Simulation summary

Crystal & Symmetry & System & Theory & Calculated electronic band gap [eV] & experiment \\
\hline
ScHfPt$_{4}$Ge$_{2}$ & Amm2 & - & r²SCAN & 0.00 & - \\
KCuSeBr$_{6}$ & C2 & - & r2SCAN+rVV10 & 1.00 & - \\
Rb$_{2}$LiPF$_{6}$ & Fm-3m & - & DD-RSH-CAM & 7.98 & - \\
CaMg$_{3}$Pd$_{2}$ & P6/mmm & - & r²SCAN & 0.00 & - \\
BaSrAm2O6 & P21/m & - & HSE06 & 2.40 & - \\
L12 Pt$_{3}$In & Pm-3m & -0.8% uniaxial strain along [110] & r²SCAN & 0.00 & unstrained Pt3In (Cu3Au type, Pm-3m): band gap = 0 eV (a metal, no gap) \\
HfTi$_{2}$S$_{6}$ & P-31m & - & HSE06 & 0.95 & - \\
Cu$_{2}$Au$_{2}$Ga & C2/c & - & r²SCAN & 0.00 & - \\
BiMn$_{3}$O$_{8}$ & P4$_{3}$32 & - & HSE06 & 1.59 & - \\
Sc$_{6}$WO$_{12}$ & R-3 & -1.2% biaxial strain in the (0001) plane & MS0 & 3.62 & - \\
RuCo$_{2}$Si$_{4}$ & R-3m & - & HSE06 & 0.00 & - \\
LaIn$_{3}$S$_{6}$ & P2$_{1}$/m & - & HSE06 & 1.92 & - \\
wurtzite gallium arsenide & P6$_{3}$mc & - & HSE06 & 1.35 & GaAs (F-43m): band gap = 1.43 eV (bulk) \\
TaV$_{2}$Ga & P4/mmm & - & HSE06 & 0.00 & - \\
MgFeO(PO$_{4}$) & Cc & - & HSE06 & 3.57 & - \\
TiNb$_{2}$Mo & Fm-3m & - & r²SCAN & 0.00 & - \\